Computed values

## tetragonal Zr2Pt2InSb in I-42d, #122, Sb-121 Mossbauer data
r2SCAN results
isomer shift against InSb (Sb): 2.16 mm/s
quadrupole coupling (Sb): -0.82 mm/s
field gradient Vzz (Sb): 1.86 ×10²¹ V/m²
field gradient's asymmetry (Sb): 0.00

## orthorhombic Ba5RhAu2 in Pbam, #55, neutral vacancy on the Au sublattice (VAu), simulation box of 32 atoms
TM results
density of states within about 0.4 eV of the Fermi level: 0.740 states/eV per atom

## rhombohedral Mn3PSe8 in R-3m, #166, at T = 600 K
r²SCAN+rVV10 results
cubic forces at classical thermal displacements percent of harmonic: 26
four phonon percent of heat carrying phonons scattering: 9
tunnelling percent of conductivity: 3

## Bi6NpO12 in R-3
r²SCAN+U results
energy above hull: 0.0 meV/atom
density: 9.04 g/cm³